Simulation summary

1. trigonal dititanium carbide (R-3m, No. 166): r2SCAN density of states N(E) averaged over approximately E_F ± 0.2 eV 0.666 states/eV per atom, mean Fermi velocity ⟨v_F⟩ 2.982 10⁵ m/s, unscreened plasma energy averaged over polarisation directions 3.749 eV, Drude plasma frequency for light polarized in the basal plane 4.081 eV, bare c-axis plasma frequency ω_p,c 2.975 eV, ρ × λ (directional average) 12.15 10⁻¹⁶ Ω m²
2. monoclinic zirconium dioxide, Mg-on-Zr substitution neighboring a Ga-on-Zr substitution: HSE06 (remark: the host may rearrange around Ga_Zr–Mg_Zr(-1)) E(3-/1-) - E_VBM 1.87 eV, E_CBM - E(3-/1-) 3.34 eV
3. NiO4Pr2 (Cmce, No. 64): r2SCAN+U shortest Ni–O distance 1.96 Å, shortest Pr–O distance 2.33 Å
4. GaMgN3Si (Cc, No. 9): r2SCAN V/N 10.9 Å³ per atom
5. C15H14N2O6 (P-1, No. 2): r2SCAN+rVV10 calculated lowest direct bandgap 2.13 eV
6. CaPtSrZn (Amm2, No. 38): r2SCAN number of electrons in occupied 5d states per Pt atom 9.5, platinum 5d band centre (filled states only, Fermi level at zero) -3.00 eV, number of electrons in occupied 3d states per Zn atom 10, zinc 3d band centre (filled states only, Fermi level at zero) -7.47 eV
7. InLiMg2Se4 (Pmn2_1, No. 31), Li-on-Mg antisite defect, defect formation energy minimized over growth conditions: r2SCAN+rVV10 with HSE06 band edges E_form (E_F at midgap) 0.29 eV
8. Li2O(111) (Fm-3m)/Zr3N4(100) (Pnma) junction: r2SCAN+rVV10 with HSE06 band edges valence band offset ΔE_v (positive if lower in Zr3N4) -1.63 eV, conduction band offset ΔE_c (positive if lower in Zr3N4) 3.09 eV
9. Ag3HS2 (R-3m, No. 166): r2SCAN energy spacing of the two uppermost valence bands 0.00 eV
10. AsFS5 (P1, No. 1): r2SCAN+rVV10 calculated lowest direct bandgap 1.46 eV
11. Ba2F2O (P4_2/mcm, No. 132): r2SCAN number of electrons in occupied 5p states per Ba atom 5.9, VBM-referenced center of mass of the occupied Ba 5p partial DOS -10.40 eV, number of electrons in occupied 2p states per O atom 5.4, VBM-referenced center of mass of the occupied O 2p partial DOS -0.26 eV, number of electrons in occupied 2p states per F atom 5.8, VBM-referenced center of mass of the occupied F 2p partial DOS -3.02 eV
12. C3CoN3Ra3 (P6_3/m, No. 176): Boltzmann equation in r2SCAN r2SCAN coherence fraction κ_C/(κ_P + κ_C) at 300 K 4.34 %, highest-to-lowest directional ratio of lattice thermal conductivity κ_l at 300 K obtained by solving the BTE with r2SCAN force constants 1.90, lattice thermal conductivity along the least conductive direction at 300 K (BTE, r2SCAN) 2.14 W/mK, mean phonon Γ/ω (r2SCAN, 300 K) 3.0 %, r2SCAN BTE lattice thermal conductivity at 300 K, averaged over x, y and z 2.78 W/mK
13. CrRu9V2 (P4/mmm, No. 123): PBEsol+DMFT maximum PM-phase persistent d-shell moment 0.443 μB, max. instantaneous d moment 2.121 μB, quasiparticle mass enhancement factor m*/m_b 1.252
14. C2MoSc (R-3m, No. 166): r2SCAN net magnetization 0.00 Bohr magnetons per atom
15. Mg3Se4Zn (P-43m, No. 215), Fe-on-Mg substitution: r2SCAN+rVV10 with HSE06 band edges PL FWHM (300 K, electron capture, initial charge +1) 0.31 eV
16. HfNi6Ge4 (P-6m2): r2SCAN (remark: metallic, and in good metals electrons carry most of the heat) ratio of bulk to shear moduli (K/G) 2.92, speed of longitudinal sound waves 5.24 km s⁻¹, transverse sound velocity 2.54 km s⁻¹, mean sound speed 2.86 km s⁻¹, T_D 362 K, theoretical minimum κ_L 1.0 W/mK
17. MnCuAs (Pnma): r2SCAN compression modulus 94 GPa
18. SrF2(111) (Fm-3m)/SrSb2O6(11-20) (P-31m) junction: r2SCAN+rVV10 with HSE06 band edges valence band offset ΔE_v (positive if lower in SrSb2O6) -1.67 eV, conduction band offset ΔE_c (positive if lower in SrSb2O6) 2.54 eV
19. Ag4Au3Pt2 (P-1, No. 2): r2SCAN bare intraband plasma frequency ħω_p 6.50 eV, minimum unscreened ħω_p over polarizations 6.24 eV, plasmonic figure of merit −ε′/ε″ at 633 nm 0.57, solar absorptance of an opaque sample 32 %, VLT (10 nm film) 31 %, spectral width of the hyperbolic regime 0.00 eV
20. As2Ni6P4Sr3 (Immm, No. 71): r2SCAN ρλ along the worst axis 25.8 ×10⁻¹⁶ Ω m²
21. ZrAg2In (Fm-3m), (110) surface, 7.1 Å film: rev-vdW-DF2 E_vac − E_F 4.59 eV
22. FrLaF4 (Pnma), at 300 K: r2SCAN median group velocity of heat-carrying phonons along the direction of highest thermal conductivity 1.3 km s⁻¹, median phonon lifetime (heat-carrying modes, κ_max direction) 5.4 ps
23. S2Ta3 (Aem2, No. 39): r2SCAN (remark: may be too low, without LO-TO splitting) maximum phonon frequency 395 cm-1
24. hafnium(IV) fluoride (C2/c, No. 15): r2SCAN m_h* at 5° from [10−1] 3.4 m_e, b-axis hole mass m_h,b 8.2 m_e, m_h* at 24° from [101] 16 m_e